Simulation summary

crystal; symmetry; theory; atomisation energy per atom calculated with AFQMC [eV/atom]; relative correlation contribution to the cohesive energy [%]
CaO3 (calcium oxide); Aea2; AFQMC on cohesion (with the RPA's size correction); 4.05; 53